Simulation summary

Task: estimate the r²SCAN+rVV10 result for NaCdAuTe2 [Pccm].
Answer: calculated minimum direct band gap 1.58 eV and calculated E_gap with SO coupling 1.18 eV

Q: What does r²SCAN+U+rVV10 give for Rb2MoBrCl6 [#1]?
A: The calculated minimum direct band gap is 0.59 eV.

Q: What does HSE06 give for bismuth indate (BiInO3) [#33]?
A: The calculated minimum direct band gap is 4.31 eV.

Q: What does r²SCAN+rVV10 give for CaGeAs2 [#122]?
A: The calculated minimum direct band gap is 1.23 eV.

Task: estimate the r²SCAN+rVV10 result for Cs5LiAs2 [#194].
Answer: calculated minimum direct band gap 0.81 eV

Task: estimate the HSE06 result for Y4Ga2O9 [#60].
Answer: calculated minimum direct band gap 5.22 eV and calculated E_gap with SO coupling 5.22 eV

Q: What does HSE06 give for OsC3O3I2 [#12]?
A: The calculated minimum direct band gap is 3.01 eV, the calculated E_gap with SO coupling is 2.68 eV and the calculated min. direct gap (incl. SOC) is 2.78 eV.

Q: What does HSE06 give for NaCa3CoO6 [#15]?
A: The calculated minimum direct band gap is 1.99 eV.

Q: What does HSE06 give for NdEuCuS3 [#62] (remark: 4f levels left out)?
A: The calculated minimum direct band gap is 1.21 eV.

Task: estimate the HSE06 result for RaMgPH [P3m1].
Answer: calculated minimum direct band gap 3.01 eV, calculated E_gap with SO coupling 2.65 eV and calculated min. direct gap (incl. SOC) 2.92 eV

Q: What does GW (G₀W₀@r²SCAN) give for hexagonal La2O2S [P-3m1]?
A: The calculated minimum direct band gap is 5.42 eV, the Z factor at the valence band edge is 0.78, the QP weight at the CBM is 0.82, the calculated E_gap with SO coupling is 4.64 eV and the calculated min. direct gap (incl. SOC) is 5.39 eV.

Q: What does HSE06 give for Cs2Mg2Be3F12 [P213]?
A: The calculated minimum direct band gap is 9.96 eV.